formula  space group  theory  result
C10H10S8  P-1, no. 2  r²SCAN+rVV10  hole mass along an axis tilted 13° from [1−11] 3.6 mₑ; hole mass along an axis tilted 11° from [1−1−1] 8.1 mₑ
Ca2MnO3  Immm  r²SCAN+U  hole effective mass along [100] 2.4 mₑ; c-axis hole effective mass 13 mₑ
HZO (HfZrO4)  P2_1/c, no. 14  DFT (r2SCAN)  hole eff. mass (33° from a) 1.9 mₑ; b-axis hole effective mass 1.9 mₑ; hole effective mass at 33° from the normal to the ab plane 2.2 mₑ
AcMo(PO4)2  P-3, no. 147  r²SCAN+U  m* of holes parallel to the (001) plane 10 mₑ; c-axis hole effective mass 2.0 mₑ
HPO3  P2_1/c, no. 14  r²SCAN+rVV10  c-axis hole effective mass 1.3 mₑ; b-axis hole effective mass 6.9 mₑ
NaMnAs2O7  C2  r²SCAN+U  hole mass along an axis tilted 23° from [101] 0.57 mₑ; b-axis hole effective mass 0.88 mₑ
FrSrSb  P4/nmm  r²SCAN+rVV10  m* of holes parallel to the (001) plane 2.3 mₑ; c-axis hole effective mass 0.62 mₑ
GdBiCuO4  I4mm, no. 107  r²SCAN+rVV10  m* of holes parallel to the (001) plane 0.36 mₑ
Na2AuP  Cmcm, no. 63  DFT (r2SCAN)  c-axis hole effective mass 0.38 mₑ; hole effective mass along [100] 0.68 mₑ; b-axis hole effective mass 1.4 mₑ
Cr2Ti4O11  P-1, no. 2  r²SCAN+U  b-axis hole effective mass 11 mₑ
matlockite-type strontium fluorobromide  -  DFT (r2SCAN)  m* of holes parallel to the (001) plane 3.9 mₑ; c-axis hole effective mass 12 mₑ
ReTe2Cl12  P-1, no. 2  r²SCAN+rVV10  hole effective mass along [100] 2.3 mₑ
Rb3BeH5  I4/mcm  DFT (r2SCAN)  m* of holes parallel to the (001) plane 1.3 mₑ; c-axis hole effective mass 0.82 mₑ
CdV2O6  Pbcn  DFT (r2SCAN)  hole effective mass along [100] 3.0 mₑ; c-axis hole effective mass 3.4 mₑ; b-axis hole effective mass 10 mₑ
KCu2TaS4  Ama2, no. 40  DFT (r2SCAN)  hole effective mass along [100] 0.74 mₑ; c-axis hole effective mass 4.1 mₑ; b-axis hole effective mass 6.7 mₑ
thulium(III) iodide (TmI3)  C2/m, no. 12  r²SCAN+rVV10  hole effective mass at 19° from the normal to the ab plane 0.68 mₑ; hole eff. mass (19° from a) 1.7 mₑ; b-axis hole effective mass 3.4 mₑ
CuZn2WO6  P2_1/c, no. 14  DFT (r2SCAN)  b-axis hole effective mass 6.0 mₑ; hole eff. mass (2° from a) 6.8 mₑ
Cs2Pa3NpO12  R-3m, no. 166  DFT (r2SCAN)  m* of holes parallel to the (001) plane 1.8 mₑ; c-axis hole effective mass 3.6 mₑ
Ge2ON2  Cmc2_1, no. 36  DFT (r2SCAN)  b-axis hole effective mass 2.1 mₑ; c-axis hole effective mass 4.3 mₑ; hole effective mass along [100] 10 mₑ
Rb4ZrS4  P4_2/nmc, no. 137  r²SCAN+rVV10  m* of holes parallel to the (001) plane 5.0 mₑ; c-axis hole effective mass 9.9 mₑ
K2Ca4USi4O16  P-1, no. 2  DFT (r2SCAN)  effective mass of holes in the [1−10] direction 0.93 mₑ; hole mass along an axis tilted 14° from [110] 7.7 mₑ; hole effective mass at 14° from the normal to the ab plane 11 mₑ
Gd2NF3  Ibam, no. 72  DFT (r2SCAN)  c-axis hole effective mass 0.86 mₑ; hole effective mass along [100] 6.0 mₑ
Ca2(HF)2(AsF6)(HF2)2F  P4_322, no. 95  DFT (r2SCAN)  c-axis hole effective mass 10 mₑ
CePH  P6_3/mmc, no. 194  DFT (r2SCAN)  m* of holes parallel to the (001) plane 1.6 mₑ; c-axis hole effective mass 0.63 mₑ